{"compound": "TlNdMo2O8", "space_group": "P4/nnc, No. 126", "method": "r2SCAN", "remark": "4f levels left out", "energy above the hull (EAH) [meV/atom]": 0.0, "ρ [g/cc]": 5.86, "ΔH_f (incl. SOC) [eV per atom]": -2.413}
{"compound": "Rb2SnCl2F2", "space_group": "I4/mmm, No. 139", "method": "r²SCAN+rVV10", "energy above the hull (EAH) [meV/atom]": 72, "cohesive energy E_c [eV per atom]": 3.66, "ρ [g/cc]": 3.65, "ΔH_f (incl. SOC) [eV per atom]": -2.291}
{"compound": "NaGaSi2O6", "space_group": "C2/c, No. 15", "method": "r2SCAN", "energy above the hull (EAH) [meV/atom]": 0.0, "cohesive energy E_c [eV per atom]": 5.72, "ρ [g/cc]": 3.89}
{"compound": "C4H5N3O2", "space_group": "P21/c", "method": "r²SCAN+rVV10", "energy above the hull (EAH) [meV/atom]": 243, "cohesive energy E_c [eV per atom]": 4.77, "ρ [g/cc]": 1.59}
{"compound": "Yb2NpO6", "space_group": "P42/mnm", "method": "r²SCAN+U", "energy above the hull (EAH) [meV/atom]": 6, "ρ [g/cc]": 8.86}
{"compound": "C4H8Cl2CoO2", "space_group": "C2/c, No. 15", "method": "r²SCAN+rVV10", "energy above the hull (EAH) [meV/atom]": 171, "cohesive energy E_c [eV per atom]": 4.18, "ρ [g/cc]": 2.08}
{"compound": "BaTiRuO6", "space_group": "P312", "method": "r2SCAN", "energy above the hull (EAH) [meV/atom]": 62, "cohesive energy E_c [eV per atom]": 5.62, "ρ [g/cc]": 4.79}
{"compound": "CsLiI2", "space_group": "Cmc21", "method": "r²SCAN+rVV10", "energy above the hull (EAH) [meV/atom]": 4, "cohesive energy E_c [eV per atom]": 2.91, "ρ [g/cc]": 4.14, "ΔH_f (incl. SOC) [eV per atom]": -1.566}
{"compound": "Li2(O2)Br2", "space_group": "C2/m, No. 12", "method": "r²SCAN+rVV10", "energy above the hull (EAH) [meV/atom]": 32, "cohesive energy E_c [eV per atom]": 3.13, "ρ [g/cc]": 2.91}
{"compound": "CaAg2V4O12", "space_group": "P4/nbm, No. 125", "method": "r2SCAN", "energy above the hull (EAH) [meV/atom]": 0.0, "cohesive energy E_c [eV per atom]": 5.52, "ρ [g/cc]": 4.07}
{"compound": "Ca2Mg2As2O", "space_group": "I4/mmm, No. 139", "method": "r2SCAN", "energy above the hull (EAH) [meV/atom]": 12, "cohesive energy E_c [eV per atom]": 4.06, "ρ [g/cc]": 3.69}
{"compound": "AuSe6Br2", "space_group": "P-1", "method": "r²SCAN+rVV10", "energy above the hull (EAH) [meV/atom]": 27, "cohesive energy E_c [eV per atom]": 2.61, "ρ [g/cc]": 5.65, "ΔH_f (incl. SOC) [eV per atom]": -0.053}
{"compound": "ScIn2VO6", "space_group": "R3, No. 146", "method": "r²SCAN+U", "energy above the hull (EAH) [meV/atom]": 54, "ρ [g/cc]": 5.93}
{"compound": "ScGaO3", "space_group": "C2/c, No. 15", "method": "r2SCAN", "energy above the hull (EAH) [meV/atom]": 7, "cohesive energy E_c [eV per atom]": 6.04, "ρ [g/cc]": 4.60}
{"compound": "NaNpO(PO4)", "space_group": "C2/c, No. 15", "method": "r²SCAN+U", "energy above the hull (EAH) [meV/atom]": 22, "ρ [g/cc]": 5.32}
{"compound": "Tl5Te2Cl", "space_group": "I4/mcm, No. 140", "method": "r²SCAN+rVV10", "energy above the hull (EAH) [meV/atom]": 8, "cohesive energy E_c [eV per atom]": 2.81, "ρ [g/cc]": 8.51, "ΔH_f (incl. SOC) [eV per atom]": -0.487, "experiment": "formation enthalpy -377.1 kJ/mol (298 K, EMF)"}